{"compound": "AgBi2Se3Cl", "space_group": "No. 11", "method": "HSE06 hybrid DFT", "calculated least direct gap [eV]": 1.65, "calculated band gap with spin-orbit coupling [eV]": 0.82, "calculated least direct gap with spin-orbit coupling [eV]": 1.04}
{"compound": "CoCu14Ga", "space_group": "No. 38", "method": "r2SCAN meta-GGA", "volume [Å³ per atom]": 11.6}